DFT results

Compound & Symmetry & Case & Theory & Remark & Result \\
\hline
La3Ni6Zn2 & Im-3m & - & DFT (r2SCAN) & - & imaginary dielectric function ε$_{2}$ (interband only) at 0.5 eV 68; imaginary dielectric function ε$_{2}$ (interband only) at 0.75 eV 59; imaginary dielectric function ε$_{2}$ (interband only) at 1 eV 43; imaginary dielectric function ε$_{2}$ (interband only) at 1.25 eV 38; imaginary dielectric function ε$_{2}$ (interband only) at 1.5 eV 37; imaginary dielectric function ε$_{2}$ (interband only) at 2 eV 27 \\
AgCuSn2Te4 & Fmm2 & - & r²SCAN+rVV10 & metallic, and in good metals electrons carry most of the heat & B/G 2.40; P-wave velocity V$_{P}$ 2.67 km/s; shear wave velocity 1.38 km/s; mean sound velocity v$_{m}$ 1.55 km/s; Θ$_{D}$ 147 K; minimum lattice thermal conductivity κ$_{min}$ 0.31 W/mK \\
C$_{13}$H$_{17}$Cl$_{2}$NO & P2$_{1}$ & - & r²SCAN+rVV10 & - & H–Cl nearest-neighbor distance 2.09 angstrom \\
ThTl$_{2}$I$_{4}$Br$_{2}$ & C2/m & - & r²SCAN shifted to the HSE06 gap with spin–orbit coupling & - & E$_{onset}$ (direct absorption, α = 1/μm) 3.43 eV; calculated optical absorption onset relative to E$_{g}$ 0.24 eV; E$_{onset}$ (direct absorption, α = 10/μm) 3.81 eV; direct absorption coefficient at 589 nm 0.00 per μm; limiting efficiency of a 0.5-micrometre-thick solar cell based on the direct absorption spectrum 1.5 % \\
AlGa$_{3}$P$_{4}$ & I-42m & vacancy on the gallium sublattice, 4d site at (0, 0.5, 0.25) & hybrid DFT (HSE06) & further charges may be stable & transition level (3+/+) above E$_{v}$ 0.52 eV; transition level (3+/+) below E$_{c}$ 1.77 eV; transition level (+/2-) above E$_{v}$ 1.13 eV; transition level (+/2-) below E$_{c}$ 1.16 eV; triple acceptor level (2-/3-) above E$_{v}$ 1.48 eV; triple acceptor level (2-/3-) below E$_{c}$ 0.81 eV \\
PdBr2 & C2/c & - & r²SCAN+rVV10 & - & Pd root mean square displacement (1D RMSD) at 298 K 0.146 angstrom; Br root mean square displacement (1D RMSD) at 298 K 0.163 angstrom \\
La2ScAlO6 & P21/c & - & r²SCAN shifted to the HSE06 gap & - & long-wavelength refractive index 2.05; electronic dielectric constant 4.20; n(589 nm) 2.09; optical anisotropy Δn in the long-wavelength limit 0.032; optical anisotropy Δn (589 nm) 0.034; Abbe value 42 \\
Zn3Al & C2/m & +1% biaxial strain in the (010) plane & r²SCAN+D4 & - & electronic DOS in a window of about ±0.2 eV centered on the Fermi energy 0.274 states/eV per atom; average band velocity magnitude at E$_{F}$ 13.86 10⁵ m/s \\
Na2MgThS4 & P2/m & - & DFT (r2SCAN) & - & energy above the convex hull 40 meV atom⁻¹; cohesive energy 4.52 eV atom⁻¹; ρ 3.96 g/cm^3; E$_{form}$ (SOC) -1.819 eV atom⁻¹ \\
NiEuGe$_{2}$ & Cmcm & (010)-oriented surface, Ge-terminated, with Eu beneath & DFT (r2SCAN) & - & vacuum work function 4.5 eV \\
La$_{4}$Te$_{3}$S$_{4}$ & C2/m & - & r²SCAN+rVV10 & - & second-order elastic constant C$_{11}$ 79.1 GPa; second-order elastic constant C$_{12}$ 37.1 GPa; second-order elastic constant C$_{13}$ 32.8 GPa; second-order elastic constant C$_{22}$ 71.5 GPa; second-order elastic constant C$_{23}$ 35.7 GPa; second-order elastic constant C$_{33}$ 77.5 GPa \\
Ga$_{2}$V$_{2}$Ta & P4/mbm & - & DFT (r2SCAN) & - & V quadrupolar coupling constant C$_{Q}$ (absolute value) 3.01 MHz; highest nuclear quadrupole resonance frequency of vanadium 0.609 MHz; principal EFG component V$_{zz}$ at the Ga site 4.32 ×10²¹ V/m²; EFG asymmetry (Ga) 0.94; Ga quadrupolar coupling constant C$_{Q}$ (absolute value) 17.9 MHz; highest nuclear quadrupole resonance frequency of gallium 10.2 MHz \\
PdLaSb & P6$_{3}$/mmc & - & r²SCAN with spin–orbit coupling & The undoped crystal's own electrons and holes change the coefficient by 10 μV/K or more up to 10²⁰ per cm³ at 300 K, up to 10²⁰ at 600 K and up to 10²⁰ at 900 K, and the second set's often at heavier doping and lower temperature too. Those values, of which some even have their sign reversed, hang on the overlap, and on giving electrons and holes the same relaxation time & intrinsic Seebeck coefficient at room temperature -16 uV/K; intrinsic Seebeck coefficient at 600 K -6 uV/K; intrinsic Seebeck coefficient at 900 K 2 uV/K \\
Cu$_{3}$BiSe$_{3}$ & R-3 & - & r²SCAN shifted to the HSE06 gap with spin–orbit coupling & - & n(E ⊥ c) at 589 nm 3.18; refractive index at 589 nm for light polarized along c 4.03 \\
Al$_{5}$Co$_{6}$Mn & Cmmm & (001)-oriented surface, terminated by a half-occupied layer of Al, with 3 Co beneath & DFT (r2SCAN) & - & specific surface energy 2.8 J/m2 \\
PrP & Fm-3m & holes & r²SCAN with spin–orbit coupling & The undoped crystal's own electrons and holes change the coefficient by 10 μV/K or more up to 10²⁰ per cm³ at 300 K, up to 10²¹ at 600 K and up to 10²¹ at 900 K, and the second set's often at heavier doping and lower temperature too. Those values, of which some even have their sign reversed, hang on the overlap, and on giving electrons and holes the same relaxation time. r2SCAN can close a real gap. In the DFT code and without spin-orbit coupling, HSE06 gives these bands no gap & 600 K Seebeck coefficient when doped to 1e+18 carriers per cubic centimeter -8 uV/K; 600 K Seebeck coefficient when doped to 1e+19 carriers per cubic centimeter -7 uV/K; 600 K Seebeck coefficient when doped to 1e+20 carriers per cubic centimeter -1 uV/K; 600 K Seebeck coefficient when doped to 1e+21 carriers per cubic centimeter 50 uV/K \\